Calculated properties

Task: estimate the DFT-LDA result for RbBiTi2O6 (Imm2).
Answer: electronic contribution to the dielectric constant 6.29, lowest optical phonon frequency at Γ 42 cm^-1 and top of the phonon spectrum at Γ with the LO–TO correction applied 832 cm^-1

Task: estimate the DFT (r2SCAN) result for sodium lanthanum oxide (I4_1/amd).
Answer: electronic contribution to the dielectric constant 3.64, lowest optical phonon frequency 79 cm^-1 and maximum phonon frequency ω_max 555 cm^-1

Q: What does DFT (r2SCAN) give for DyNaO6Ti2 (Pmn2_1)?
A: The electronic contribution to the dielectric constant is 5.50, the lowest optical phonon frequency at Γ is 99 cm^-1, the top of the phonon spectrum at Γ with the LO–TO correction applied is 814 cm^-1 and the mean polar phonon frequency is 155 cm^-1.

Q: What does DFT (r2SCAN) give for K2TaNbO6 (Cm)?
A: The electronic contribution to the dielectric constant is 4.89, the lowest optical phonon frequency at Γ is 80 cm^-1, the top of the phonon spectrum at Γ with the LO–TO correction applied is 837 cm^-1, the wavenumber of the lowest infrared-active vibration is 80 cm^-1 and the zero-frequency birefringence is 1.94.

Task: estimate the hybrid DFT (HSE06) result for BaCN2 (I4/mcm).
Answer: electronic contribution to the dielectric constant 3.59, lowest optical phonon frequency at Γ 90 cm^-1 and top of the phonon spectrum at Γ with the LO–TO correction applied 2112 cm^-1

Q: What does DFT (r2SCAN) give for AgBr2K (R-3m)?
A: The electronic contribution to the dielectric constant is 3.39, the lowest optical phonon frequency is 62 cm^-1, the top of the phonon spectrum at Γ with the LO–TO correction applied is 172 cm^-1 and the vibrational frequency of silver moving in phase with its own copies is 60 cm^-1.

Q: What does DFT (r2SCAN) give for sodium azide (Cm)?
A: The electronic contribution to the dielectric constant is 2.33, the lowest optical phonon frequency is 102 cm^-1, the top of the phonon spectrum at Γ with the LO–TO correction applied is 2276 cm^-1 and the reciprocal effective permittivity for polarons (1/ε∞ − 1/ε0) is 0.236.
Experimentally, NaN3 (R-3m) has an electronic permittivity of 2.2.

Q: What does DFT (r2SCAN) give for B1 lead(II) telluride?
A: The electronic contribution to the dielectric constant is 23.49.
Measurements on PbTe (Fm-3m) find an electronic permittivity of 32.8.

Task: estimate the DFT (r2SCAN) result for K2NaVO4 (P21/m).
Answer: electronic contribution to the dielectric constant 2.68, lowest optical phonon frequency 51 cm^-1, top of the phonon spectrum at Γ with the LO–TO correction applied 917 cm^-1 and reciprocal effective permittivity for polarons (1/ε∞ − 1/ε0) 0.257

Q: What does DFT (r2SCAN) give for BiInTe3 (R3m)?
A: The electronic contribution to the dielectric constant is 19.40.

Q: What does hybrid DFT (HSE06) give for BCa2N5 (C2/m)?
A: The electronic contribution to the dielectric constant is 3.09, the lowest optical phonon frequency at Γ is 94 cm^-1 and the top of the phonon spectrum at Γ with the LO–TO correction applied is 2260 cm^-1.

Task: estimate the DFT (r2SCAN) result for scandium(III) iodate (R-3).
Answer: electronic contribution to the dielectric constant 3.98